{"compound": "tetragonal Fe₃Hf₄Ir", "space_group": "P4/mmm", "method": "PBEsol+SOC", "remark": "another spin order may be lower", "magnetic moment [μB per formula unit]": 0.83}
{"compound": "Fe3NiAs2", "space_group": "Pmc21", "method": "r2SCAN", "magnetic moment [μB per formula unit]": 0.00}
{"compound": "Mg2HfSe4", "space_group": "Imma", "method": "r2SCAN", "magnetic moment [μB per formula unit]": 0.00}
{"compound": "orthorhombic Ac₂Li₂Sn₃", "space_group": "Cmcm", "method": "r2SCAN+rVV10", "magnetic moment [μB per formula unit]": 0.00}